Calculated properties

With r2SCAN, we obtain for La2NiAl6Si4 (space group R-3m, No. 166) a plasma energy of 3.33 eV, an RMS Fermi velocity of 6.17 ×10⁵ m/s, a bulk resistivity × electron mean free path of 28.7 ×10⁻¹⁶ Ω m², an ωp,min of 1.97 eV, a maximum Drude plasma frequency of 3.84 eV and a resistivity–mean free path product along the best axis of 22.0 ×10⁻¹⁶ Ω m².
With r2SCAN+rVV10, we obtain for 1T-MnSe2 (space group P-3m1, No. 164) a plasma energy of 2.79 eV, an RMS Fermi velocity of 4.73 ×10⁵ m/s, a bulk resistivity × electron mean free path of 31.3 ×10⁻¹⁶ Ω m², an ωp,min of 2.75 eV, a maximum Drude plasma frequency of 2.88 eV and a resistivity–mean free path product along the best axis of 28.6 ×10⁻¹⁶ Ω m².
Calculations on Cu3Ga2 (space group C2/m, No. 12) with r2SCAN yield a plasma energy of 8.28 eV, an RMS Fermi velocity of 11.5 ×10⁵ m/s, a bulk resistivity × electron mean free path of 8.59 ×10⁻¹⁶ Ω m², an ωp,min of 7.84 eV, a maximum Drude plasma frequency of 8.68 eV and a resistivity–mean free path product along the best axis of 7.68 ×10⁻¹⁶ Ω m².
Calculations on Sr2Pt3AuSi4 (space group P-4m2) with r2SCAN yield a plasma energy of 4.69 eV, an RMS Fermi velocity of 6.39 ×10⁵ m/s, a bulk resistivity × electron mean free path of 15.0 ×10⁻¹⁶ Ω m², an ωp,min of 2.24 eV, a maximum Drude plasma frequency of 5.52 eV and a resistivity–mean free path product along the best axis of 10.9 ×10⁻¹⁶ Ω m².
Calculations on PuMoB4 (space group Pbam, No. 55) with r2SCAN yield a plasma energy of 1.10 eV, an RMS Fermi velocity of 1.04 ×10⁵ m/s, a bulk resistivity × electron mean free path of 49.0 ×10⁻¹⁶ Ω m², an ωp,min of 0.40 eV, a maximum Drude plasma frequency of 1.53 eV and a resistivity–mean free path product along the best axis of 27.1 ×10⁻¹⁶ Ω m².
Calculations on Y8Bi3AsTe4 (space group R-3m, No. 166) with r2SCAN+rVV10 yield a plasma energy of 3.54 eV, an RMS Fermi velocity of 5.75 ×10⁵ m/s, a bulk resistivity × electron mean free path of 24.0 ×10⁻¹⁶ Ω m², an ωp,min of 3.47 eV, a maximum Drude plasma frequency of 3.66 eV and a resistivity–mean free path product along the best axis of 22.9 ×10⁻¹⁶ Ω m².
Calculations on Ti3Nb2C4 (space group C2/m, No. 12) with r2SCAN yield a plasma energy of 3.06 eV, an RMS Fermi velocity of 3.71 ×10⁵ m/s, a bulk resistivity × electron mean free path of 20.5 ×10⁻¹⁶ Ω m², an ωp,min of 2.52 eV, a maximum Drude plasma frequency of 3.58 eV and a resistivity–mean free path product along the best axis of 15.4 ×10⁻¹⁶ Ω m².
With r2SCAN, we obtain for SrAu10Zn2 (space group Fmmm, No. 69) a plasma energy of 5.09 eV, an RMS Fermi velocity of 8.20 ×10⁵ m/s, a bulk resistivity × electron mean free path of 16.3 ×10⁻¹⁶ Ω m², an ωp,min of 4.80 eV, a maximum Drude plasma frequency of 5.47 eV and a resistivity–mean free path product along the best axis of 13.8 ×10⁻¹⁶ Ω m².
With r2SCAN, we obtain for CaLa2Ir (space group R-3m, No. 166) a plasma energy of 3.21 eV, an RMS Fermi velocity of 4.09 ×10⁵ m/s, a bulk resistivity × electron mean free path of 20.6 ×10⁻¹⁶ Ω m², an ωp,min of 3.19 eV, a maximum Drude plasma frequency of 3.23 eV and a resistivity–mean free path product along the best axis of 20.6 ×10⁻¹⁶ Ω m².
Calculations on Au6Ga2Sb (space group C2/m, No. 12) with r2SCAN yield a plasma energy of 5.51 eV, an RMS Fermi velocity of 8.71 ×10⁵ m/s, a bulk resistivity × electron mean free path of 14.8 ×10⁻¹⁶ Ω m², an ωp,min of 4.64 eV, a maximum Drude plasma frequency of 6.45 eV and a resistivity–mean free path product along the best axis of 11.7 ×10⁻¹⁶ Ω m².
With r2SCAN, we obtain for Nb2PtGa (space group Pmmm) a plasma energy of 5.21 eV, an RMS Fermi velocity of 5.11 ×10⁵ m/s, a bulk resistivity × electron mean free path of 10.3 ×10⁻¹⁶ Ω m², an ωp,min of 3.58 eV, a maximum Drude plasma frequency of 5.87 eV and a resistivity–mean free path product along the best axis of 8.02 ×10⁻¹⁶ Ω m².
Calculations on PrAg2Si2 (space group I4/mmm, No. 139) with r2SCAN yield a plasma energy of 4.45 eV, an RMS Fermi velocity of 7.90 ×10⁵ m/s, a bulk resistivity × electron mean free path of 20.6 ×10⁻¹⁶ Ω m², an ωp,min of 4.17 eV, a maximum Drude plasma frequency of 4.58 eV and a resistivity–mean free path product along the best axis of 19.8 ×10⁻¹⁶ Ω m².
Calculations on Mg3Ag4Zn2In2 (space group P-3m1, No. 164) with r2SCAN yield a plasma energy of 6.24 eV, an RMS Fermi velocity of 11.1 ×10⁵ m/s, a bulk resistivity × electron mean free path of 14.9 ×10⁻¹⁶ Ω m², an ωp,min of 5.58 eV, a maximum Drude plasma frequency of 6.54 eV and a resistivity–mean free path product along the best axis of 14.0 ×10⁻¹⁶ Ω m².
With r2SCAN, we obtain for Sr2PtAu3 (space group Pmm2, No. 25) a plasma energy of 4.48 eV, an RMS Fermi velocity of 7.69 ×10⁵ m/s, a bulk resistivity × electron mean free path of 19.6 ×10⁻¹⁶ Ω m², an ωp,min of 3.57 eV, a maximum Drude plasma frequency of 5.03 eV and a resistivity–mean free path product along the best axis of 14.9 ×10⁻¹⁶ Ω m².
With r2SCAN, we obtain for MnIrPdAl (space group I-4m2, No. 119) a plasma energy of 3.19 eV, an RMS Fermi velocity of 6.37 ×10⁵ m/s, a bulk resistivity × electron mean free path of 31.5 ×10⁻¹⁶ Ω m², an ωp,min of 2.89 eV, a maximum Drude plasma frequency of 3.72 eV and a resistivity–mean free path product along the best axis of 23.3 ×10⁻¹⁶ Ω m².
Calculations on La2Ru (space group Pnma) with r2SCAN yield a plasma energy of 2.56 eV, an RMS Fermi velocity of 3.36 ×10⁵ m/s, a bulk resistivity × electron mean free path of 26.5 ×10⁻¹⁶ Ω m², an ωp,min of 2.48 eV, a maximum Drude plasma frequency of 2.61 eV and a resistivity–mean free path product along the best axis of 24.7 ×10⁻¹⁶ Ω m².
Calculations on BaSrIrCu (space group R3m, No. 160) with r2SCAN+rVV10 yield a plasma energy of 2.14 eV, an RMS Fermi velocity of 4.01 ×10⁵ m/s, a bulk resistivity × electron mean free path of 47.1 ×10⁻¹⁶ Ω m², an ωp,min of 1.90 eV, a maximum Drude plasma frequency of 2.57 eV and a resistivity–mean free path product along the best axis of 35.7 ×10⁻¹⁶ Ω m².
With r2SCAN, we obtain for Ba2Mg12Al5 (space group R-3m, No. 166) a plasma energy of 3.35 eV, an RMS Fermi velocity of 5.86 ×10⁵ m/s, a bulk resistivity × electron mean free path of 27.4 ×10⁻¹⁶ Ω m², an ωp,min of 3.26 eV, a maximum Drude plasma frequency of 3.40 eV and a resistivity–mean free path product along the best axis of 27.2 ×10⁻¹⁶ Ω m².
With r2SCAN, we obtain for Mg2Pd5Ag (space group I4/mmm, No. 139) a plasma energy of 5.21 eV, an RMS Fermi velocity of 4.76 ×10⁵ m/s, a bulk resistivity × electron mean free path of 10.4 ×10⁻¹⁶ Ω m², an ωp,min of 5.20 eV, a maximum Drude plasma frequency of 5.22 eV and a resistivity–mean free path product along the best axis of 10.1 ×10⁻¹⁶ Ω m².
Calculations on TaPd2Pt8 (space group C2/m, No. 12) with r2SCAN yield a plasma energy of 3.17 eV, an RMS Fermi velocity of 2.34 ×10⁵ m/s, a bulk resistivity × electron mean free path of 13.7 ×10⁻¹⁶ Ω m², an ωp,min of 2.93 eV, a maximum Drude plasma frequency of 3.34 eV and a resistivity–mean free path product along the best axis of 12.2 ×10⁻¹⁶ Ω m².
Calculations on BaRu2B2 (space group I4/mmm, No. 139) with r2SCAN yield a plasma energy of 2.29 eV, an RMS Fermi velocity of 2.55 ×10⁵ m/s, a bulk resistivity × electron mean free path of 27.9 ×10⁻¹⁶ Ω m², an ωp,min of 0.75 eV, a maximum Drude plasma frequency of 2.75 eV and a resistivity–mean free path product along the best axis of 19.5 ×10⁻¹⁶ Ω m².
Calculations on Ag2Ga6Al (space group R3) with r2SCAN yield a plasma energy of 7.01 eV, an RMS Fermi velocity of 9.88 ×10⁵ m/s, a bulk resistivity × electron mean free path of 10.7 ×10⁻¹⁶ Ω m², an ωp,min of 6.97 eV, a maximum Drude plasma frequency of 7.04 eV and a resistivity–mean free path product along the best axis of 10.6 ×10⁻¹⁶ Ω m².
With r2SCAN, we obtain for Sc4IrPt2 (space group R-3m) a plasma energy of 3.71 eV, an RMS Fermi velocity of 5.29 ×10⁵ m/s, a bulk resistivity × electron mean free path of 19.3 ×10⁻¹⁶ Ω m², an ωp,min of 3.54 eV, a maximum Drude plasma frequency of 3.79 eV and a resistivity–mean free path product along the best axis of 18.3 ×10⁻¹⁶ Ω m².
Calculations on CuAgAl2 (space group P4/mmm, No. 123) with r2SCAN yield a plasma energy of 7.73 eV, an RMS Fermi velocity of 10.1 ×10⁵ m/s, a bulk resistivity × electron mean free path of 8.88 ×10⁻¹⁶ Ω m², an ωp,min of 7.71 eV, a maximum Drude plasma frequency of 7.75 eV and a resistivity–mean free path product along the best axis of 8.82 ×10⁻¹⁶ Ω m².